Computed values

r2SCAN+D3(BJ) predicts that rock salt silver iodide has a conventional cell volume of 223.5 Å³ and a number of formula units Z of 4. rev-vdW-DF2 predicts that lithium periodate (space group P2/c) has a conventional cell volume (Z = 2) of 136.0 Å³. PBEsol gives HgMg2S2Te (space group P3m1) a conventional cell volume of 158.6 Å³, a number of atoms in the cell of 6 and a volume per atom of 26.43 Å³. LDA predicts that CsPbBiCl6 (space group P312) (remark: doubtful: it relaxed to a cell whose proportions differ from the given one's by over 8%) has a conventional cell volume (9 atoms) of 310.2 Å³. r2SCAN gives Cu2Ga2SeTe3 (space group Cm) a conventional cell volume of 832.3 Å³ and a number of atoms in the cell of 32. PBEsol predicts that TiIr2Ga (space group I4/mmm) has a conventional cell volume (8 atoms) of 113.1 Å³. r2SCAN predicts that FrDy2AlO5 (space group P21/c) has a conventional cell volume of 1260 Å³ and a number of atoms in the cell of 72. r2SCAN predicts that CuMnO3F (space group Imma) has a conventional cell volume of 228.0 Å³ and a number of formula units Z of 4. TM predicts that MoRu (space group Pmmn) has a conventional cell volume of 58.46 Å³, a number of formula units Z of 2 and a volume per atom of 14.62 Å³. r2SCAN predicts that MgBeF4 (space group I-4) has a conventional cell volume (Z = 2) of 231.6 Å³. MS-B86bl gives NiAu3Al8 (space group Pm-3m) a conventional cell volume of 209.4 Å³ and a number of formula units Z of 1. PBE predicts that Ti4W2AlSn (space group R-3m) has a conventional cell volume (hexagonal axes, 24 atoms) of 399.2 Å³ and a volume per atom of 16.63 Å³. r2SCAN predicts that Eu2Re2O7 (space group Ima2) has a conventional cell volume (Z = 4) of 569.4 Å³. rev-vdW-DF2 predicts that In4Al4Se3S5 (space group Pm) has a conventional cell volume of 404.4 Å³ and a number of formula units Z of 1. PBEsol predicts that LaNi2P2 (space group I4/mmm) has a conventional cell volume (Z = 2) of 149.1 Å³ and a volume per atom of 14.91 Å³. MACE-MPA-0+D3(BJ) (machine-learned potential) gives β-GaAlO3 a conventional cell volume of 204.1 Å³ and a number of atoms in the cell of 20.